Computed values

Formula; Space group; Theory; Result
tetragonal HgSb₂; I4₁/amd, no. 141; PET-OMat-S (machine-learned potential); "conventional cell volume 337.3 Å³; number of atoms in the cell 12"
Mg5TeSe4; Immm; DFT (PBEsol); conventional cell volume (20 atoms) 426.7 Å³
tetragonal AuBa₂O₄; I4/mmm, no. 139; DFT (r2SCAN); conventional cell volume (Z = 2) 229.4 Å³
orthorhombic BiLa₄As₂Te; Imma, no. 74; DFT (r2SCAN); conventional cell volume (32 atoms) 1043 Å³
monoclinic Te₄Bi₃AsSe₂; Cm, no. 8; r2SCAN+D3(BJ); "conventional cell volume 630.7 Å³; number of atoms in the cell 20"
cubic Ga₁₂FeY₄; Im3̄m, no. 229; DFT (r2SCAN); conventional cell volume (Z = 2) 625.9 Å³
PbZnO2; P3121; DFT (PBE); "conventional cell volume 193.9 Å³; number of formula units Z 3"
orthorhombic MnVTi; Imma, no. 74; DFT (PBEsol); conventional cell volume (Z = 4) 158.8 Å³
orthorhombic AgC₂N₃; Pnma, no. 62; PET-MAD-S 1.6 (machine-learned potential); "conventional cell volume (24 atoms) 350.4 Å³; volume per atom 14.60 Å³"
rhombohedral Sc₆TeS₁₂; R3̄, no. 148; SOGGA; "conventional cell volume (hexagonal axes) 1141 Å³; number of formula units Z 3"
orthorhombic GaInFeO₄; Imma, no. 74; r2SCAN+U; "conventional cell volume (Z = 4) 323.7 Å³; volume per atom 11.56 Å³"
rhombohedral SnCd₂GeO₆; R3, no. 146; DFT (LDA); "conventional cell volume (hexagonal axes) 330.5 Å³; number of formula units Z 3; volume per atom 11.02 Å³"
TmTbFe17; R3m; DFT (PBE); conventional cell volume (hexagonal axes, 57 atoms) 758.7 Å³
monoclinic Rh₂Te₃O₉; Cc, no. 9; DFT (r2SCAN); conventional cell volume (Z = 4) 723.5 Å³
fcc Sn; -; DFT (PBE); conventional cell volume (4 atoms) 112.5 Å³
orthorhombic ZnCd₃Hg₂F₁₂; Pmm2, no. 25; r2SCAN+rVV10; conventional cell volume (Z = 1) 230.4 Å³
tetragonal NiDySb₂; P4/nmm, no. 129; DFT (PBEsol); conventional cell volume (8 atoms) 170.9 Å³
cubic InAu₂Lu; Fm3̄m, no. 225; hybrid DFT (HSE06); "conventional cell volume 326.8 Å³; number of formula units Z 4"
hexagonal Mg₃Sr; P6₃/mmc, no. 194; DFT (PBE); conventional cell volume (8 atoms) 240.8 Å³
monoclinic Sn₄Pb₂S₄TeSe; Cm, no. 8; DFT (r2SCAN); "conventional cell volume 1430 Å³; number of formula units Z 4; volume per atom 29.80 Å³"
monoclinic NiPtTa₂Si₂; P2₁/m, no. 11; DFT (PBEsol); conventional cell volume (Z = 2) 168.2 Å³
rhombohedral Zn₂SSe; R3̄m, no. 166; WC; "conventional cell volume (hexagonal axes) 208.3 Å³; number of formula units Z 3; volume per atom 17.36 Å³"
AgCu2PO4; I-42m; DFT (PBEsol); conventional cell volume (16 atoms) 186.1 Å³
ZrTe; P63mc; PET-OMat-S (machine-learned potential); conventional cell volume (4 atoms) 115.2 Å³